DFT results

Task: estimate the EAM (force field) result for TaTiMo$_2$ (Cmmm, No. 65).
Answer: lowest Γ-point phonon frequency excluding acoustic modes (imaginary reported as negative) 83.74 cm⁻¹

Task: estimate the SevenNet-0 (machine-learned potential) result for PtPd2 (P-3m1) (+3% biaxial strain in the (0001) plane).
Answer: lowest Γ-point phonon frequency excluding acoustic modes (imaginary reported as negative) 66.24 cm⁻¹